We ran r2SCAN+rVV10 on amorphous 40HfO₂–15.5La₂O₃–31SrO–13.5Al₂O₃ (mol%) (remark: a learned potential made the glass) and found that its mass density is 6.18 g/cm3.
When BaCaZn₂Ag₂ intermetallic [P3̄m1] is calculated with r2SCAN, the ρ is 5.685 g/cm3, the average nearest-neighbour interatomic distance is 2.924 Å, the lattice constant a is 4.663 Å, the lattice constant c is 8.128 Å and the average distance from the Zn site to its 10 nearest neighbors is 3.166 Å.
We ran r2SCAN on Ba3Sn4Bi [I4/mcm] and found that its imaginary part of the dielectric constant due to interband transitions at 0.5 eV is 22, its imaginary part of the dielectric constant due to interband transitions at 0.75 eV is 17, its imaginary part of the dielectric constant due to interband transitions at 1 eV is 24, its imaginary part of the dielectric constant due to interband transitions at 1.25 eV is 29, its imaginary part of the dielectric constant due to interband transitions at 1.5 eV is 22 and its imaginary part of the dielectric constant due to interband transitions at 2 eV is 15.
In the lab, SiC (4H, P63mc) shows a thermal conductivity of 345 W/(m K) (single crystal, along c, 300 K, semi-insulating). In the lab, SiC (6H, P63mc) shows a thermal conductivity of 4.9 W/(cm K) (300 K). In the lab, SiC (α, P63mc) shows a thermal conductivity of 490 W/(m K) (in the basal plane). We ran r2SCAN on silicon carbide [P4₂/mnm] and found that its wavenumber of the lowest-lying optical phonon at the Brillouin zone centre (negative if imaginary) is 156.3 1/cm, its lattice thermal conductivity at 300 K, averaged over x, y and z is 419.6 W m⁻¹ K⁻¹, its lattice thermal conductivity perpendicular to the c axis at 300 K is 354.9 W m⁻¹ K⁻¹, its κ_L,c(300 K) is 548.9 W m⁻¹ K⁻¹ and its average lattice thermal conductivity of the isotopically pure crystal at 300 K is 458.4 W m⁻¹ K⁻¹.
We ran PET-OMAD-S (machine-learned potential) on PdCuMg₂ intermetallic [P4/mmm] (remark: without LO-TO splitting) and found that its highest optical phonon frequency at Γ is 292 1/cm.
When Ba₂LaIr intermetallic [R3m] is calculated with r2SCAN, the total spin magnetization with SOC is 0.17 μB per formula unit.
When L12 CrNi₃ (uniaxial strain ∥ [001]: +2%) is calculated with LAK, the density of states within about 0.2 eV of the Fermi energy is 0.984 states/eV per atom, the Fermi velocity averaged over the Fermi surface is 2.290 10⁵ m/s, the electron spin polarization in an energy window around E_F is 50.73 % and the highest spin magnetic moment among all atomic sites is 2.776 μB.
When CsCaP (cesium calcium phosphide) [P4/nmm] ((001) biaxial strain, ε = -1%) is calculated with r2SCAN, the average volume per atom is 34 Å³ per atom.
We ran r2SCAN on CsCaRhF6 [Imma] and found that its mean Bader effective charge Q_B of Cs is 0.95 e, its mean Bader effective charge Q_B of Ca is 1.68 e, its mean Bader effective charge Q_B of Rh is 1.69 e and its mean Bader effective charge Q_B of F is -0.72 e.
When Nb₂CuGa₃ intermetallic [P6₃/mmc] is calculated with r2SCAN, the dip position in the reflection spectrum is 720 nm and the reflectance at the dip is 51 %.
We ran r2SCAN+rVV10 on the (0001) facet of SrPtSb (strontium platinum antimonide) [P6̄m2] (PtSb-terminated, with Sr beneath and, on the other side, Sr-terminated, with PtSb beneath) and found that its γ_avg is 1.19 J/m^2 and its directionally averaged mean tensile surface stress f is 0.3 N/m.
We ran r2SCAN+rVV10 on Y₈InS₄ (yttrium indium sulfide) [I4/m] and found that its number of electrons in occupied 3p states per S atom is 4.6 and its DOS-weighted average of E − E_F over occupied S 3p states is -5.04 eV.
We ran PET-OMAD-S (machine-learned potential) on YPtAu2 [P4/mmm] and found that its average volume per atom is 18 Å³ per atom.
When TmNi₁₀Si₂ (thulium nickel silicide) [P4/nmm] is calculated with r2SCAN, the total moment (4f moments not included) is 0.65 μB per formula unit, the magnetization excluding 4f moments is 0.051 T and the Fermi-level spin polarization in percent (4f moments excluded) is -24.
When Pm-3m FeCo(110) on R-3m CuAlO2(01-12) is calculated with r2SCAN+rVV10, the minimum interfacial distance is 2.08 Å and the potential step due to the interface dipole is 1.06 eV.
When CsPrCr₂O₈ (cesium praseodymium chromium oxide) [P3̄m1] is calculated with r2SCAN (remark: 4f levels left out), the hull distance is 1 meV atom⁻¹ and the ρ is 3.34 g/cm3.
We ran r2SCAN on a Ga atom occupying a Si lattice site (Ga_Si) (next to 5 Si, 1 V and 4 W) in VWSi₄ (vanadium tungsten silicide) [P4/mmm] (1 in every 16 substituted) and found that its density of states within about 0.4 eV of the Fermi energy is 0.315 states/eV per atom.
We ran r2SCAN+rVV10 shifted to the HSE06 gap on cyclopentadienylzirconium tribromide [P1̄] and found that its energy at which direct absorption first reaches 1 per micrometre is 3.50 eV, its computed offset of the absorption onset above the band gap is 0.15 eV, its energy at which direct absorption first reaches 10 per micrometre is 4.06 eV, its coefficient of direct absorption for 589 nm light is 0.00 per μm and its maximum theoretical PV efficiency for a 0.5-micrometer-thick absorber (direct absorption only) is 1.3 %.
When the (021) facet of Cu₂NiO₄ (copper nickel oxide) [C2/c] (terminated by a half-occupied layer of O, with a half-occupied layer of Cu, a half-occupied layer of O and O beneath) is calculated with r2SCAN+U, the local magnetic moment of the topmost Ni atoms is 1.59 μB.
When electrons in Pb2ZrTiO6 [Cm] is calculated with HSE06 with spin–orbit coupling, the thermopower at 300 K for a doping level of 1e+18 cm⁻³ is -492 μV/K, the thermopower at 300 K for a doping level of 1e+19 cm⁻³ is -296 μV/K, the thermopower at 300 K for a doping level of 1e+20 cm⁻³ is -123 μV/K and the thermopower at 300 K for a doping level of 1e+21 cm⁻³ is -35 μV/K.
We ran r2SCAN on the (110) facet of Hf₃Ga₂Sb (hafnium gallium antimonide) [Pbcm] (Sb-terminated, with Hf beneath) and found that its perpendicular relaxation of the outermost antimony atoms away from the slab's central plane is 0.03 Å.
When conduction electrons in SrBiO₂(NO₃) [Cm] is calculated with r2SCAN with spin–orbit coupling, the maximum S²σ/τ at 300 K is 6.6 ×10¹⁰ W/(m K² s), the maximum S²σ/τ at 600 K is 9.4 ×10¹⁰ W/(m K² s) and the maximum S²σ/τ at 900 K is 8.8 ×10¹⁰ W/(m K² s).
We ran HSE06 on HfSSe [P6₃mc] (uniaxial strain ∥ [11̄00]: -0.75%) and found that its computed smallest direct gap is 2.354 eV.
We ran r2SCAN+rVV10 on Ba₈Pt₃Ag intermetallic [R3̄m] and found that its total spin magnetization with SOC is 0.41 μB per formula unit.
We ran r2SCAN+rVV10 on Pd(001) on LaOCl(001) (matlockite structure) and found that its interface distance d_int is 2.29 Å.
When La₆FeAs₂ (lanthanum iron arsenide) [P6̄2m] is calculated with r2SCAN+rVV10, the EFG tensor eigenvalue V_zz for Fe is -5.60 ×10²¹ V/m², the EFG asymmetry parameter η at the Fe site is 0.11, the EFG tensor eigenvalue V_zz for As is -0.54 ×10²¹ V/m², the EFG asymmetry parameter η at the As site is 0.50, the magnitude of C_Q(As) is 4.09 MHz and the As NQR frequency ν_NQR (highest line) is 2.13 MHz.
When MgMnO₃ (magnesium manganese oxide) [Pnma] (at 600 kelvin) is calculated with r2SCAN+U, the 50% thermal conductivity accumulation frequency at 100 nm grain size is 114 1/cm and the 90% thermal conductivity accumulation frequency at 100 nm grain size is 409 1/cm.
When HfZr₂NiAu₂Al₃ [Amm2] is calculated with r2SCAN, the C44 is 65.2 GPa, the C55 is 106 GPa and the C66 is 107 GPa.
We ran r2SCAN+rVV10 on BaSn₂Bi intermetallic [Cm] and found that its average volume per atom is 32 Å³ per atom.
When Li₄AgGaAl₂ intermetallic [P4̄m2] is calculated with r2SCAN, the formation energy is -0.3 eV/atom.
We ran r2SCAN+rVV10 on C₆H₁₀EuN₃O₁₁P₂ [C2/c] and found that its number of electrons in occupied 1s states per H atom is 0.6 and its normalized first moment of the occupied H 1s projected density of states about the VBM is -5.23 eV.
When cubic La₂O₃(110) on orthorhombic perovskite BaTiO₃(010) is calculated with r2SCAN+rVV10, the interfacial work of separation is 1.92 J/m^2, the minimum interfacial distance is 1.90 Å and the potential step due to the interface dipole is -1.64 eV.